Computed values

formula, space group, case, functional, remark, result
cubic ZnSc2S4, Fd-3m, "gap: HSE06, wavelength: 589, thickness: 500", r²SCAN+rVV10 with independent particles and HSE06's gap, -, ε∞ (IPA) 6.51
tetragonal CuIr, P4/mmm, -, r2SCAN meta-GGA, -, N(E) within ~0.4 eV of EF 1.299 states/eV per atom
TlYSe2, I4/mcm, -, GW (G₀W₀@PBE), -, computed band-gap energy 2.12 eV
trigonal SrGaSnH, P3m1, -, r2SCAN meta-GGA, without LO-TO splitting, top zone-centre optical mode 1252 cm-1